{"compound": "Sc4Pd4Pt5", "space_group": "I4/m", "method": "DFT-r2SCAN", "electric field gradient (EFG) Vzz at scandium nuclei [×10²¹ V/m²]": -1.62, "electric field gradient asymmetry η at the scandium nucleus": 0.29, "magnitude of CQ(Sc) [MHz]": 8.63, "highest pure quadrupole resonance frequency of scandium [MHz]": 1.83, "electric field gradient (EFG) Vzz at palladium nuclei [×10²¹ V/m²]": 6.11, "electric field gradient asymmetry η at the palladium nucleus": 0.65}